DFT results

formula; symmetry; theory; result
orthorhombic HfAuZn2; Cmcm; r2SCAN; "magnitude of e²qQ/h at the Zn site 4.52 MHz; highest pure quadrupole resonance frequency of zinc 1.35 MHz"
orthorhombic La4AgSnO; Cmcm; r2SCAN; "magnitude of e²qQ/h at the O site 2.43 MHz; highest pure quadrupole resonance frequency of oxygen 0.730 MHz"
Ca2NiTiO6; R-3; r2SCAN+U; "magnitude of e²qQ/h at the Ni site 2.04 MHz; highest pure quadrupole resonance frequency of nickel 1.02 MHz; principal component of the electric field gradient at the titanium site 0.86 ×10²¹ V/m²; titanium electric field gradient (EFG) asymmetry parameter 0.00; magnitude of e²qQ/h at the Ti site 5.13 MHz; highest pure quadrupole resonance frequency of titanium 1.10 MHz"
LiGe2VO6; P21/c; r2SCAN+U; "magnitude of e²qQ/h at the V site 9.73 MHz; highest pure quadrupole resonance frequency of vanadium 2.08 MHz"